{"compound": "orthorhombic PtRuNb", "space_group": "Cmcm, orthorhombic", "method": "DFT-r2SCAN", "V_zz(Nb) [×10²¹ V/m²]": -2.68, "EFG asymmetry (Nb)": 0.15, "magnitude of the Nb quadrupole coupling constant [MHz]": 20.7, "highest Nb NQR frequency [MHz]": 3.45}
{"compound": "rhombohedral Mg2GeBi", "space_group": "R3m, rhombohedral", "method": "r2SCAN+rVV10", "avg. Im ε_inter for λ from 800 to 2500 nm": 13}
{"compound": "P-421m BaS3(101) on F-43m AlP(111)A", "method": "r2SCAN+rVV10 with HSE06 band edges", "valence band offset (film relative to the substrate) [eV]": 0.65, "conduction band offset (film relative to the substrate) [eV]": 0.84}
{"compound": "RbKHg2As2", "space_group": "P-3m1", "system": "at 300 K", "method": "r2SCAN+rVV10", "median group speed of heat-carrying modes in the direction of best heat conduction [km s⁻¹]": 1.4, "median phonon scattering time for heat-carrying modes in the direction of best heat conduction [ps]": 7.9}
{"compound": "monoclinic Ti2HfSc3N6", "space_group": "C2/m, monoclinic", "method": "DFT-r2SCAN", "daylight transmission at 10 nm thickness [%]": 76, "width of the energy range where the principal components of Re ε differ in sign [eV]": 0.00, "avg. Im ε_inter for λ from 800 to 2500 nm": 5.8}
{"compound": "amorphous Ge37Si18Se45", "method": "r2SCAN+rVV10", "remark": "a learned potential made the glass", "density [g/cm^3]": 4.209, "elastic modulus [GPa]": 34.681, "mean coordination number ⟨r⟩": 3.097, "bond length averaged over all bonds [Å]": 2.414, "formation energy [eV atom⁻¹]": -0.142}
{"compound": "Ca3PN(110)/CaF2(110) junction", "method": "r2SCAN+rVV10", "work of separation W_sep [J/m2]": 0.99, "minimum distance across the interface d_min [Å]": 2.27, "dipole-induced potential shift at the interface [eV]": 0.33}
{"compound": "monoclinic MgCaSrSi2O7", "space_group": "P2_1, monoclinic", "method": "DFT-HSE06", "calculated band-gap energy [eV]": 6.3}
{"compound": "orthorhombic CdRb2H4", "space_group": "Pnma, orthorhombic", "method": "DFT-r2SCAN", "m_h* along a [m0]": 1.3, "effective mass of holes in the b direction [m0]": 2.5, "m_h* along c [m0]": 5.4}
{"compound": "rhombohedral Sb2Te3", "space_group": "R-3m", "system": "Co substituting for Sb, 1 in 14", "method": "PBEsol+DMFT", "largest screened d-shell local moment in the paramagnetic phase [μ_B]": 0.269, "maximum instantaneous local moment of a d shell [μ_B]": 1.330}
{"compound": "wolframite-type TaInO4", "method": "DFT-r2SCAN", "C66 [GPa]": 76.5}
{"compound": "anti-Ruddlesden-Popper Ca4Sb2O", "space_group": "I4/mmm", "system": "on the lattice of Ca4Bi2O", "method": "evGW0@r2SCAN", "calculated band-gap energy [eV]": 2.2}
{"compound": "NbNi4Ga", "space_group": "C2/m", "method": "DFT-r2SCAN", "real relative permittivity (n² − k²) at 633 nm": 10, "ε_2 at 633 nm": 26}
{"compound": "tetragonal InPd6V", "space_group": "P4/mmm, tetragonal", "method": "PET-OMat-S (machine-learned potential)", "wavenumber of the lowest-lying optical phonon at the Brillouin zone centre (negative if imaginary) [1/cm]": 86.56}
{"compound": "orthorhombic GeSe2", "space_group": "Ibam, orthorhombic", "method": "HSE06 + spin-orbit coupling", "undoped a-axis Seebeck coefficient at 900 K [μV K⁻¹]": -334, "intrinsic b-axis thermopower at 900 K [μV K⁻¹]": -581, "thermopower S (undoped, c direction, 900 K) [μV K⁻¹]": -517}
{"compound": "Pb2(HF2)(PF6)F2", "space_group": "P-1", "system": "electrons", "method": "r2SCAN + spin-orbit coupling", "Seebeck coefficient α for a doping density of 1e+18/cm³ at 600 K [μV K⁻¹]": -784, "Seebeck coefficient α for a doping density of 1e+19/cm³ at 600 K [μV K⁻¹]": -586, "Seebeck coefficient α for a doping density of 1e+20/cm³ at 600 K [μV K⁻¹]": -388, "Seebeck coefficient α for a doping density of 1e+21/cm³ at 600 K [μV K⁻¹]": -189}
{"compound": "hexagonal Ga12SrO19", "space_group": "P6_3mc, hexagonal", "method": "DFT-HSE06", "calculated lowest direct bandgap [eV]": 3.98, "calculated band gap with SOC [eV]": 3.98}
{"compound": "monoclinic ordered Sc0.125Ga0.875N(023) surface", "space_group": "Cm, monoclinic", "method": "r2SCAN+rVV10", "E_surf [J/m2]": 2.0}
{"compound": "monoclinic TaYLi4O6", "space_group": "C2, monoclinic", "method": "DFT-r2SCAN", "E_f [eV atom⁻¹]": -2.8}
{"compound": "tetragonal Ga2AuPdCa", "space_group": "I-4m2, tetragonal", "method": "DFT-PBEsol", "bulk modulus [GPa]": 82}
{"compound": "rhombohedral HfLuN2", "space_group": "R-3m, rhombohedral", "method": "the bands' velocities (r2SCAN, with PBEsol's spin-orbit correction)", "r2SCAN plasma energy including any spin-orbit correction [eV]": 6.69}
{"compound": "RbN3(001)/Zn2SnO4(001) [spinel (100)] interface", "method": "r2SCAN+rVV10 with HSE06 band edges", "valence band offset (film relative to the substrate) [eV]": -0.32, "conduction band offset (film relative to the substrate) [eV]": 2.43}
{"compound": "TeSeO4", "space_group": "Cc", "system": "O vacancy, site 4a at 0.5 0.25 0.82", "method": "r2SCAN with HSE06 band edges", "transition level ε(-1/-2) measured from the VBM [eV]": 3.59, "transition level ε(-1/-2) measured down from the CBM [eV]": 0.60}
{"compound": "orthorhombic Ga2Sc5As2", "space_group": "Cmce, orthorhombic", "method": "DFT-r2SCAN", "Sc 3d contribution to N(E_F) in states per eV per Sc atom": 0.86, "Ga 4s contribution to N(E_F) in states per eV per Ga atom": 0.007, "Ga 4p contribution to N(E_F) in states per eV per Ga atom": 0.11, "As 4s contribution to N(E_F) in states per eV per As atom": 0.004, "As 4p contribution to N(E_F) in states per eV per As atom": 0.028}
{"compound": "monoclinic BiTeO4", "space_group": "C2, monoclinic", "method": "DFT-r2SCAN", "nearest-neighbour Te–O distance [Å]": 1.89, "nearest-neighbour Bi–O distance [Å]": 2.18}
{"compound": "zircon-type HfSiO4", "system": "aluminum-aluminum pair (Al_Si–Al_Si)", "method": "PBE0", "remark": "the host may rearrange around Al_Si–Al_Si(+2); the host may rearrange around Al_Si–Al_Si(+1)", "transition level ε(+2/+1) measured from the VBM [eV]": 0.39}
{"compound": "Pd3CuZn4", "space_group": "P4/mmm", "system": "neutral Zn vacancy, Zn-rich", "method": "DFT-r2SCAN", "defect formation enthalpy ΔH_f [eV]": 1.3}
{"compound": "tetragonal Cu2SrSb2", "space_group": "P4/nmm, tetragonal", "method": "DFT-r2SCAN", "Δa/a (%) per 1% ΔV/V": 0.34, "relative change in cell parameter c (%) for a relative volume change of 1%": 0.32}
{"compound": "amorphous Ge33.33O66.67", "system": "bismuth incorporated on the germanium site (Bi_Ge), site-averaged, E_F at the VBM, relative to rhombohedral Bi and Ge", "method": "DFT-r2SCAN", "remark": "the same calculation in HSE06 failed its lab check; a learned potential made the glass", "ΔE_f (charge state +1) [eV]": 2.08, "ΔE_f (charge state 0) [eV]": 3.22, "ΔE_f (charge state -1) [eV]": 4.92, "ΔE_f (charge state -2) [eV]": 10.35}
{"compound": "tetragonal AlHg2CuSe4", "space_group": "I-4, tetragonal", "system": "lanthanum incorporated on the mercury sublattice (La_Hg), 2c (0, 0.5, 0.25)", "method": "DD-RSH-CAM", "transition level ε(+1/0) measured from the VBM [eV]": 1.22, "transition level ε(+1/0) measured down from the CBM [eV]": 0.00}
{"compound": "monoclinic Fe2Y2Ge2C", "space_group": "C2/m, monoclinic", "method": "DFT-r2SCAN", "calculated band-gap energy [eV]": 0.0}
{"compound": "monoclinic ThLaRb2S4", "space_group": "P2/m, monoclinic", "method": "r2SCAN+rVV10", "worst-axis resistivity scaling figure of merit ρ_0 × λ [×10⁻¹⁶ Ω m²]": 43.5}